Computed values

Task: estimate the vdW-DF3-opt2 result for potassium enneahydridorhenate (space group P6̄2m).
Answer: ΔHf -0.29 eV/atom

Task: estimate the r2SCAN+rVV10 result for Fm-3m MgS(100) on Pa-3 MgTe2(100).
Answer: ideal work of separation 0.339 J m-2, shortest nearest-neighbor distance across the interface 3.10 Å and dipole-induced potential shift at the interface 0.0275 eV

Q: What does r2SCAN give for ZnIn₂GeO₆ (space group R3) (remark: signs depend on the cell's orientation)?
A: The bare electronic contribution to r13 is -0.24 pm/V, the bare electronic contribution to r33 is 0.33 pm/V, the bare electronic contribution to r51 is -0.26 pm/V, the bare electronic contribution to r11 is -0.33 pm/V, the bare electronic contribution to r22 is -0.12 pm/V and the bare electronic contribution to r41 is 0.00 pm/V.

Q: What does r2SCAN give for Mg₂AgZn₂ (space group C2/c)?
A: The N(EF) is 0.26 per eV per atom.

Q: What does r2SCAN give for Ca₅PdPt₄ (space group P4/mmm)?
A: The average Bader volume of Ca is 12.7 Å³, the average Bader volume of Pd is 28.7 Å³ and the average Bader volume of Pt is 29.4 Å³.

Q: What does r2SCAN + SOC give for ScNi₄Rh (space group F4̄3m)?
A: The Sc orbital moment for magnetization along the a axis is -0.004 Bohr magnetons, the Ni orbital moment for magnetization along the a axis is 0.038 Bohr magnetons and the Rh orbital moment for magnetization along the a axis is 0.066 Bohr magnetons.

Task: estimate the HSE06 result for WRe₉Ru₂Os₃ (space group P6̄2m).
Answer: calculated energy band gap 0.00 eV

Q: What does r2SCAN give for PtSnSi (space group R3̄m)?
A: The calculated energy band gap is 0.00 eV.

Task: estimate the evGW0+BSE result for SrMnWO6 (space group P312).
Answer: exciton binding energy (lowest direct state) 1.485 eV, energy of the lowest optically active exciton 2.918 eV and BSE refractive index at 589 nm 2.291

Task: estimate the r2SCAN result for Zr₃O (space group R3̄c).
Answer: mean interband contribution to Im ε between 800 and 2500 nm 35.3, ⟨σ_abs⟩/V over the 700–1350 nm band for a small sphere in H₂O 4.4 μm² per μm³ and ⟨σ_abs⟩/V over the 400–700 nm band for a small sphere in H₂O 13.3 μm² per μm³

Task: estimate the r2SCAN result for a (011̄11)-oriented surface of zinc monosulfide (space group P3m1) (ZnS-terminated, with ZnS beneath).
Answer: averaged surface energy E_surf 0.65 J m-2 and isotropic part of the mean tensile surface stress 0.2 N/m

Q: What does RPBE give for a (001)-oriented surface of Ta₆Ga₂Ge₉As (space group C2)?
A: The non-dissociative N₂ adsorption energy with the RPBE functional is -0.60 eV.

Task: estimate the r2SCAN result for Ti₂V₃CN₄ (space group P6̄m2) (in the unit cell of Ti₂Nb₃CN₄).
Answer: calculated energy band gap 0.00 eV

Task: estimate the r2SCAN result for Au₃P₁₁ (space group Cm).
Answer: highest longitudinal-optic (LO) polar mode frequency 478 cm^-1

Q: What does HSEsol give for CaYCuGa (space group F4̄3m) (remark: without LO-TO splitting)?
A: The highest phonon wavenumber at q = 0 (without LO–TO splitting) is 209 cm^-1.

Q: What does r2SCAN give for hexagonal InGaO3 (space group P63/mmc) (at 300 K)?
A: The 3rd-order/2nd-order force ratio in percent for thermal displacements with classical statistics is 16, the 4ph percentage of the scattering rate of heat-carrying modes is 4 and the off-diagonal contribution to lattice thermal conductivity in percent is 1.